monoclinic In₂Tl₂Rb₃CsTe₄ (space group Pm, no. 6) | HSE06 | cell volume: 529.0 Å³ | number of formula units Z: 1
Cu2MnSn3O8 (space group R-3m) | r2SCAN+U | volume of the conventional unit cell (hexagonal axes, Z = 3): 533.0 Å³ | volume per atom: 12.69 Å³
monoclinic ordered Sn₀.₅Ge₀.₅Se (space group Cm, no. 8) | MACE-MPA-0 (machine-learned potential) (remark: doubtful) | unit cell volume: 200.2 Å³ | number of atoms in the cell: 8
tetragonal WHfO₅ (space group I4mm, no. 107) | PET-OMat-S+D3(BJ) (machine-learned potential) | unit cell volume: 274.6 Å³ | number of formula units Z: 2
monoclinic Al₂GaIn₃As₂P₄ (space group Cm, no. 8) | PBEsol | unit-cell volume: 565.7 Å³ | number of atoms in the cell: 24
famatinite-type In₀.₇₅Ga₀.₂₅As | SOGGA11 | volume of the unit cell: 436.9 Å³ | number of atoms in the cell: 16
rhombohedral NbTiCN (space group R3m, no. 160) | r2SCAN | cell volume (hexagonal axes): 125.2 Å³ | number of atoms in the cell: 12
InAlGa2P3As (space group Pm) | HSE06 | unit cell volume: 177.8 Å³ | number of atoms in the cell: 8 | volume per atom: 22.22 Å³
brannerite-type ZnV2O6 (space group C2/m) | r2SCAN+U | cell volume: 199.8 Å³ | number of formula units Z: 2
monoclinic V₆O₅F₁₉ (space group Cm, no. 8) | r2SCAN+U+rVV10 | unit cell volume (Z = 2): 712.8 Å³
rhombohedral Sn₃NiLi₂O₈ (space group R3̄m, no. 166) | r2SCAN+U | volume of the unit cell (hexagonal axes, 42 atoms): 496.9 Å³
monoclinic PuK₂O₃ (space group C2/m, no. 12) | r2SCAN+U | cell volume (Z = 4): 415.0 Å³
ZnTiS2Cl2 (space group P-3m1) | HSEsol | unit cell volume: 126.4 Å³ | number of formula units Z: 1 | volume per atom: 21.06 Å³
hexagonal neptunium phosphide (space group P6₃/mmc, no. 194) | r2SCAN (remark: doubtful: it relaxed to a cell whose proportions differ from the given one's by over 8%) | unit cell volume (Z = 2): 99.77 Å³
monoclinic Sb₅O₇I (space group P2₁/c, no. 14) | PBE | unit cell volume (Z = 4): 1108 Å³ | volume per atom: 21.30 Å³
tetragonal In₃MnTi₄ (space group P4/mmm, no. 123) | r2SCAN | unit cell volume: 140.8 Å³ | number of formula units Z: 1
orthorhombic gadolinium oxide fluoride (space group Cmme, no. 67) | PBEsol | unit cell volume: 144.1 Å³ | number of formula units Z: 4 | volume per atom: 12.01 Å³
tetragonal Zn₂AuPt₃ (space group P4/mmm, no. 123) | r2SCAN | volume of the unit cell: 89.34 Å³ | number of formula units Z: 1
monoclinic MoV₂NiO₉ (space group C2/m, no. 12) | r2SCAN+U+rVV10 | volume of the unit cell: 596.4 Å³ | number of formula units Z: 4 | volume per atom: 11.47 Å³
orthorhombic ZnCdMg₂Se₄ (space group Pmm2, no. 25) | r2SCAN | unit cell volume: 207.6 Å³ | number of formula units Z: 1 | volume per atom: 25.95 Å³
tetragonal MgPbSSe (space group P4/mmm, no. 123) | r2SCAN | conventional cell volume: 97.61 Å³ | number of formula units Z: 1
Ba3TaAs3O (space group Pnma) | r2SCAN+rVV10 | unit cell volume (32 atoms): 1012 Å³
ZrBeB (space group P63/mmc) | r2SCAN | conventional cell volume (6 atoms): 70.32 Å³
rhombohedral Ac₂SeH₄ (space group R3̄m, no. 166) | TM | cell volume V (hexagonal axes, Z = 3): 356.2 Å³